1. Al₇Cu₂ (P3̄1m): DFT-PBEsol (remark: without LO-TO splitting) top zone-centre optical mode 372 1/cm
2. Lu₂TeSeH₂ (P6̄m2): hybrid DFT (HSE06) theoretical bandgap energy 2.17 eV
3. TlBa6Ag3Te14 (P63/mcm): r2SCAN+rVV10 density 6.31 g/cm³, E_hull (compound itself excluded from the hull) -22 meV atom⁻¹, E_coh per atom 3.66 eV/atom
4. Ba2WN3 (P-1): DFT (r2SCAN) ΔE(VB1–VB2) 1.57 eV
5. Ni₂YLa₂ (Cmmm): DFT (r2SCAN) DOS at the Fermi level 0.66 per eV per atom
6. PbCaNa₂Cl₆ (R3): DFT (LDA) mean atomic volume 25.4 Å^3/atom
7. BeGdCsTe₃ (Cmcm): DFT (r2SCAN) bulk modulus 21 GPa
8. Al₂Sr₂O₅ (Ima2), Cl substituting for O (Cl_O), 8c position, (x, y, z) = (0.14, 0.05, 0.49): DD-RSH-CAM (0/+) charge transition level above the VBM 5.36 eV, (0/+) charge transition level below the CBM 0.95 eV, (-/0) charge transition level above the VBM 5.44 eV, (-/0) charge transition level below the CBM 0.87 eV
9. Mg3Hg2Se5 (I-4m2), (001) surface, ending in half a plane of Hg over Se and Mg, from the bulk band edges: r2SCAN+rVV10 surface ionization potential 5.77 eV
10. ZnAg₂F₆ (P2₁/c): DFT (r2SCAN) TN 84 K, molecular-field ordering temperature 181 K, Curie–Weiss temperature -160 K, spin wave (SW) bandwidth WSW 94 meV, maximum magnon propagation speed 39 km s⁻¹, min. magnon speed 7.7 km s⁻¹
11. InMgLa (Imma): DFT (r2SCAN) mean atomic volume 27.1 Å^3/atom
12. ThY₂Cs₃S₆ (C2/m): r2SCAN+rVV10 hyperbolic window width 0.00 eV, mean imaginary part of the interband dielectric function from 800 to 2500 nm 0.65
13. Ga₇BiAg₁₆B₈S₃₂ (I4̄): hybrid DFT (HSE06) magnetic moment per atom 0.00 μ_B/atom
14. Ni₆CoMo (Amm2): DFT (r2SCAN) plasma frequency ωp 2.88 eV, √⟨v_F²⟩ 2.04 ×10⁵ m/s, resistivity–mean free path product (ρλ) 14.1 ×10⁻¹⁶ Ω m², ωp,min 2.58 eV, ħω_p (max) 3.03 eV, product of bulk resistivity and mean free path (ρ0λ) along the optimal axis 13.2 ×10⁻¹⁶ Ω m²
15. Mo₉W₂Nb (Immm), (010) plane strained biaxially by +1.5%: DFT (r2SCAN) lowest optical phonon frequency at Γ (imaginary shown as negative) 134.6 1/cm
16. FeMn₂B₂ (P4/mbm): DFT (r2SCAN) average volume of manganese atoms by Bader partitioning 8.9 Å3, average volume of iron atoms by Bader partitioning 10.1 Å3, average volume of boron atoms by Bader partitioning 8.4 Å3
17. Mg2CdHgTe4 (I-4), +3% biaxial strain in the (001) plane: hybrid DFT (HSE06) theoretical direct gap Eg,dir 1.720 eV, directionally averaged hole effective mass (harmonic mean) 0.317 m₀, E(ε) − E(0) 7.189 meV atom⁻¹, average in-plane normal stress (+ tensile, − compressive) 1.110 GPa
18. SnNa₈Sb₄ (Fd3̄m), neutral Sn vacancy (V_Sn), Sn-rich limit: r2SCAN+rVV10 (remark: ends as Sb on Sn's site beside a vacancy of Sb) unrelaxed E_form 3.06 eV
19. Bi₃GaMn₂ (P4̄m2): DFT (r2SCAN) lowest optical phonon frequency at Γ (imaginary shown as negative) -33.55 1/cm
20. Ga₃PAs₂ (I4̄m2): hybrid DFT (HSE06) theoretical direct gap Eg,dir 1.812 eV
21. Au₈Ca₃Sb (R3m): DFT (r2SCAN) shortest Au–Au bond length 2.77 angstrom, NN Ca–Au separation 3.14 angstrom, NN Au–Sb separation 3.27 angstrom
22. fresnoite-type V₃K₂O₈, (100) slab, outermost layer K, subsurface O and VO, from the bulk band edges: r2SCAN+U surface ionization potential 5.25 eV
23. Pt₅TaTi₄ (P4/mmm): DFT (r2SCAN) bulk modulus 221 GPa
24. GaAg₄La (F4̄3m): DFT (r2SCAN) distance to the convex hull 105 meV atom⁻¹, E_coh per atom 3.24 eV/atom, density 8.63 g/cm³